| Crystal | Symmetry | Method | Dense-line contrast of the mask [%] | two-pitch best-focus delta of the mask [nm] |
|---|---|---|---|---|
| LaMg2Bi2 | P-3m1, No. 164 | Meep, on r2SCAN+rVV10 | 92.9 | 16.3 |
| TcOs2Al3Ge2 | P4/mmm, No. 123 | Meep, on r2SCAN | 94.6 | 5.7 |
| DyTm3Hg4 | Im-3m, No. 229 | Meep, on r2SCAN | 93.7 | 9.9 |
| ThCu2Si2 | I4/mmm | Meep, on r2SCAN | 93.9 | 6.7 |